Computed values

| Formula | Symmetry | Functional | Remark | Result |
|---|---|---|---|---|
| monoclinic nickel diphosphide | C2/c, No. 15 | vdW-DF2 | - | unit cell volume 198.8 Å³; number of atoms in the cell 12; volume per atom 16.57 Å³ |
| strontium hafnium oxide (SrHfO3) | P4mm, No. 99 | r2SCAN | doubtful | unit cell volume (5 atoms) 69.20 Å³ |
| ordered InBr0.75Cl0.25 | Cm, No. 8 | r2SCAN | - | unit cell volume 511.5 Å³; number of atoms in the cell 16 |
| NaBa4P3O | I4/mcm, No. 140 | r²SCAN+rVV10 | - | unit cell volume (Z = 4) 1007 Å³; volume per atom 27.98 Å³ |
| yttrium sulfofluoride (YSF) | R-3m, No. 166 | PBEsol | - | unit cell volume (hexagonal axes, 18 atoms) 339.6 Å³ |
| lanthanum oxide fluoride (LaOF) | P4/nmm, No. 129 | PBEsol | - | unit cell volume (Z = 2) 83.19 Å³ |
| In5MnPt6 | Immm, No. 71 | HSE12 | - | unit cell volume 414.7 Å³; number of formula units Z 2; volume per atom 17.28 Å³ |
| Mg4HgZnTe6 | P3m1, No. 156 | B3LYP | - | unit cell volume 414.5 Å³; number of formula units Z 1 |
| Ba2LaRuS3O3 | Fmm2, No. 42 | SevenNet-l3i5 (machine-learned potential) | - | unit cell volume (40 atoms) 844.8 Å³ |
| Ca2Bi5Sb | P4/mmm, No. 123 | r2SCAN | - | unit cell volume (8 atoms) 242.1 Å³ |
| CsNa2InCl6 | R3, No. 146 | LDA | - | unit cell volume (hexagonal axes, Z = 3) 782.0 Å³ |
| NbVO5 | Pnma, No. 62 | r2SCAN | - | unit cell volume 462.0 Å³; number of formula units Z 4; volume per atom 16.50 Å³ |
| Nb3Mn2Pd | P4/mmm, No. 123 | HISS | - | unit cell volume 89.57 Å³; number of formula units Z 1; volume per atom 14.93 Å³ |
| spinel MnRh2O4 | - | MACE-MPA-0 (machine-learned potential) | - | unit cell volume (Z = 8) 666.6 Å³; volume per atom 11.90 Å³ |
| BaCo2Ge2 | I4/mmm, No. 139 | r2SCAN | - | unit cell volume 201.8 Å³; number of formula units Z 2; volume per atom 20.18 Å³ |
| SrGe2Br6 | C2/m, No. 12 | vdW-DF-C09 | - | unit cell volume 541.6 Å³; number of atoms in the cell 18; volume per atom 30.09 Å³ |
| ordered Ga0.4Al0.6P0.4As0.6 | R3m, No. 160 | PET-OMAD-S+D3(BJ) (machine-learned potential) | - | unit cell volume (hexagonal axes) 635.5 Å³; number of atoms in the cell 30; volume per atom 21.18 Å³ |
| CsRbK2PdPtTe4 | P1, No. 1 | MACE-MPA-0 (machine-learned potential) | - | unit cell volume 363.0 Å³; number of atoms in the cell 10 |
| MgBe4Te5 | I-4m2 | r²SCAN+rVV10 | - | unit cell volume (Z = 2) 487.4 Å³; volume per atom 24.37 Å³ |
| Ba2ZnUO6 | Fm-3m, No. 225 | HSE06 | - | unit cell volume (40 atoms) 590.8 Å³ |
| Sc2SnSe5 | P-1, No. 2 | r²SCAN+rVV10 | - | unit cell volume (32 atoms) 798.4 Å³; volume per atom 24.95 Å³ |
| RuPdGa2 | Fm-3m, No. 225 | SCAN+rVV10 | - | unit cell volume 217.5 Å³; number of atoms in the cell 16 |
| LaZnSi | I4_1md, No. 109 | PET-MAD-S 1.6 (machine-learned potential) | - | unit cell volume (Z = 4) 271.0 Å³ |
| Re2B | I4/mcm, No. 140 | SCAN | - | unit cell volume (12 atoms) 135.6 Å³ |
| SrCaCuAl | Cm | HSE06 | - | unit cell volume (8 atoms) 258.6 Å³; volume per atom 32.33 Å³ |
| cesium tetrabromopalladate (Cs2PdBr4) | Cmce, No. 64 | r2SCAN | - | unit cell volume (Z = 4) 1051 Å³ |
| CuAl2-type Zr2Ni | - | HSE12s | - | unit cell volume (Z = 4) 219.6 Å³ |
| ordered ScIn2Te1.5S2.5 | Pm, No. 6 | r²SCAN+D3(BJ) | - | unit cell volume 387.4 Å³; number of atoms in the cell 14; volume per atom 27.67 Å³ |
| AlB2PAs2 | Imm2 | PET-OMat-S (machine-learned potential) | - | unit cell volume 192.7 Å³; number of atoms in the cell 12 |
| LiZn2InS4 | I-42m | r2SCAN | - | unit cell volume 335.7 Å³; number of atoms in the cell 16; volume per atom 20.98 Å³ |
| AgPb | Pm-3m, No. 221 | r2SCAN | - | unit cell volume (2 atoms) 47.38 Å³; volume per atom 23.69 Å³ |
| MoRh | R-3m | PET-OMat-S (machine-learned potential) | - | unit cell volume (hexagonal axes, 6 atoms) 89.01 Å³; volume per atom 14.84 Å³ |